DFT results

Formula	Space group	System	Theory	Result
tetragonal Ti₂MnPt	P4/mmm	-	r2SCAN	dimensionless electron–phonon coupling (EPC) strength λ 0.51; Σλ_ν/λ for the three lowest phonon branches (ν = 1–3) 60 %; critical temperature for superconductivity 1.1 K; superconducting critical temperature T_c (anisotropic calculation) 1.3 K; McMillan T_c 1.3 K; critical temperature T_c estimated with the Allen–Dynes equation 1.3 K
triclinic BaBO₃	P1	at 3 GPa	G0W0+BSE	E_b (lowest direct exciton) 3.065 eV; n(589 nm) with excitonic effects 1.793
hexagonal LaAgZn₃	P6₃/mmc	-	r2SCAN	formation energy from the elements -0.2 eV atom⁻¹
tetragonal Ca₂AgGaTe₄	I4̄2m	-	r2SCAN+rVV10	magnetic moment per atom 0.0 μ_B/atom